First-principles data

We ran r2SCAN+rVV10 on ScSbSe3 [R3m] and found that its isochoric specific heat at 298 K is 0.296 J/(g K). We ran DFT-r2SCAN on Sr<sub>3</sub>Cu<sub>2</sub>O<sub>7</sub> [I4/mmm, no. 139] and found that its mean Bader charge (Sr) is 1.61 e, its mean Bader charge (Cu) is 1.44 e and its mean Bader charge (O) is -1.10 e. When C10H10BrNS [P-1] is calculated with r2SCAN+rVV10, the hole mass (at 19° from [110]) is 15 m_e and the hole mass (at 5° from [011]) is 33 m_e. When BaY2Se4 [Cmcm] is calculated with r2SCAN+rVV10, the hole mass (along c) is 0.78 m_e, the hole mass (along a) is 1.3 m_e and the hole mass (along b) is 1.5 m_e. We ran DFT-r2SCAN on CaTi<sub>2</sub>SnO<sub>6</sub> [Amm2, no. 38] and found that its magnetic moment is 0.00 μB per atom. We ran r2SCAN with HSE06 band edges on crystalline V<sub>3</sub>YN<sub>4</sub> in contact with a-HfO<sub>2</sub> (remark: a learned potential made the glass; doubtful) and found that its hole barrier is 4.252 eV. When a N monovacancy in Ca(SCN)<sub>2</sub> [C2/c, no. 15] (in equilibrium with the host's decomposition products) is calculated with r2SCAN with HSE06 band edges, the formation energy with Fermi level in mid gap is 3.47 eV. We ran DFT-PBEsol on Ta<sub>2</sub>Co<sub>9</sub>Ni [P4/mmm, no. 123] and found that its volume is 11.3 Å³ per atom.